Within GGA-PBEsol, Mn2PdCo (R-3m, No. 166) (remark: another spin order may be lower) is found to have a magnetic moment per formula unit of 7.74 μB. Within GGA-PBE, InAuMnZr (P4mm, No. 99) (remark: another spin order may be lower) is found to have a magnetic moment per formula unit of 2.87 μB. Within r²SCAN+rVV10, Ag2LaSb2 (P4/nmm, No. 129) is found to have a magnetic moment per formula unit of 0.00 μB. Within GGA-PBEsol, Co2Nb (P63/mmc, No. 194) is found to have a magnetic moment per formula unit of 0.80 μB. TeOBr2 (Imm2, No. 44) was studied in HSE06+D3, where its magnetic moment per formula unit equals 0.00 μB. Within r²SCAN, GaBe2CuSe4 (I-4, No. 82) is found to have a magnetic moment per formula unit of 0.00 μB. Within r²SCAN, NbTiS6 (Pm, No. 6) (remark: the magnetic order is undecided) is found to have a magnetic moment per formula unit of 0.2 μB. Within GGA-PBEsol, L12 PtFe3 (Pm-3m, No. 221) is found to have a magnetic moment per formula unit of 7.86 μB.